Compound	Symmetry	Case	Functional	Remark	Result
AcAgCaTe3	P2_1/m	hydrogen interstitial defect (H_i), at the chemical potential limit most favorable to the defect	r2SCAN+rVV10 with HSE06 band edges	further charges may be stable	formation energy with Fermi level at valence band top (charge +1) 1.07 eV; formation energy with Fermi level at valence band top (charge 0) 2.04 eV; formation energy with Fermi level at valence band top (charge -1) 2.90 eV
ClHg2P3	C2/c	fluorine substituting for chlorine (FCl), at the chemical potential limit most favorable to the defect	r2SCAN with HSE06 band edges	-	formation energy with Fermi level at valence band top (charge 0) 0.69 eV; formation energy with Fermi level at valence band top (charge -1) 2.72 eV; formation energy with Fermi level at valence band top (charge -2) 4.16 eV
CuC3NH4I	P-1	vacant iodine site (VI), chemical potentials set by the host's decomposition products	r2SCAN+rVV10 with HSE06 band edges	further charges may be stable	formation energy with Fermi level at valence band top (charge +1) 0.18 eV; formation energy with Fermi level at valence band top (charge 0) 1.89 eV; formation energy with Fermi level at valence band top (charge -1) 3.48 eV
Nb2Pd3Se8	Pbam	vacant palladium site (VPd), Wyckoff 2a (0, 0, 0), at the chemical potential limit that most favors the defect	r2SCAN with HSE06 band edges	-	formation energy with Fermi level at valence band top (charge +2) 0.62 eV; formation energy with Fermi level at valence band top (charge 0) 1.40 eV; formation energy with Fermi level at valence band top (charge -1) 2.01 eV; formation energy with Fermi level at valence band top (charge -2) 2.88 eV
Ca2SrTe3	Immm	vacant tellurium site (VTe), Wyckoff 4j, (x, y, z) = (0.5, 0, 0.17), defect E_f minimized over growth conditions	r2SCAN+rVV10 with HSE06 band edges	further charges may be stable	formation energy with Fermi level at valence band top (charge +2) -2.24 eV; formation energy with Fermi level at valence band top (charge +1) -1.15 eV; formation energy with Fermi level at valence band top (charge 0) 0.84 eV
AgLa3S7Si	P6_3	hydrogen interstitial defect (H_i), at the chemical potential limit most favorable to the defect	r2SCAN with HSE06 band edges	-	formation energy with Fermi level at valence band top (charge +1) 0.21 eV; formation energy with Fermi level at valence band top (charge 0) 2.50 eV; formation energy with Fermi level at valence band top (charge -1) 3.40 eV
AgBaLaSSe2	Cmcm	nitrogen substituting for sulfur (NS), at the chemical potential limit most favorable to the defect	r2SCAN+rVV10 with HSE06 band edges	-	formation energy with Fermi level at valence band top (charge +3) 4.48 eV; formation energy with Fermi level at valence band top (charge +1) 3.94 eV; formation energy with Fermi level at valence band top (charge 0) 3.82 eV; formation energy with Fermi level at valence band top (charge -1) 4.27 eV
CuFSeSr	P4/nmm	selenium on the fluorine site (SeF), at the chemical potential limit most favorable to the defect	r2SCAN with HSE06 band edges	-	formation energy with Fermi level at valence band top (charge 0) 3.74 eV; formation energy with Fermi level at valence band top (charge -1) 3.85 eV
SrSeO3	P21/m	Li on Sr's site, in the growth that favours it most	r2SCAN with HSE06 band edges	further charges may be stable	formation energy with Fermi level at valence band top (charge 0) 1.76 eV; formation energy with Fermi level at valence band top (charge -1) 3.04 eV
BaN10Si7	Pc	hydrogen interstitial defect (H_i), at the chemical potential limit most favorable to the defect	r2SCAN with HSE06 band edges	-	formation energy with Fermi level at valence band top (charge +1) -1.49 eV; formation energy with Fermi level at valence band top (charge -1) 4.68 eV
BaIn2O4	P21/m	O vacancy, site 2e at 0.64 0.25 0.07, in the growth that favours it most	r2SCAN with HSE06 band edges	further charges may be stable	formation energy with Fermi level at valence band top (charge +2) -4.12 eV; formation energy with Fermi level at valence band top (charge +1) -1.49 eV; formation energy with Fermi level at valence band top (charge 0) 1.32 eV
Li6Nb2O7	P-1	vacant lithium site (VLi), Wyckoff position 2i (0.26, 0.12, 0.15), at the chemical potential limit that most favours the defect	r2SCAN with HSE06 band edges	further charges may be stable; By its imaginary polar vibration the perfect crystal would distort at 0 K, and these numbers are for the undistorted form	formation energy with Fermi level at valence band top (charge +3) -1.18 eV; formation energy with Fermi level at valence band top (charge +2) -0.64 eV; formation energy with Fermi level at valence band top (charge +1) -0.03 eV; formation energy with Fermi level at valence band top (charge -1) 1.60 eV